Calculated properties

r²SCAN+U gives KNi2CoO6 (space group C2/m, #12) a lattice thermal conductivity along the least conductive direction at 300 K (r2SCAN+U) of 2.14 W m⁻¹ K⁻¹, a maximum-to-minimum directional phonon thermal conductivity ratio at 300 K from r²SCAN+U of 25.7, a mean fractional phonon linewidth ⟨Γ/ω⟩ at T = 300 K from r²SCAN+U of 0.7 %, a four-phonon contribution to the total scattering rate of heat-carrying phonons at 300 K (BTE, r2SCAN+U) of 9 %, a lattice thermal conductivity along the most conductive direction at 300 K (BTE, r2SCAN+U) of 55.02 W m⁻¹ K⁻¹ and a phonon mean free path at 50% cumulative lattice thermal conductivity at 300 K (BTE, r2SCAN+U) of 39.4 nm.